DFT results

| compound | symmetry | functional | ρλ figure of merit along the worst transport axis [×10⁻¹⁶ Ω m²] |
|---|---|---|---|
| AgGa2Mg4 | Cmmm, #65 | r2SCAN | 14.9 |
| CaPt7Sb2P2 | I4/mmm | r2SCAN | 24.6 |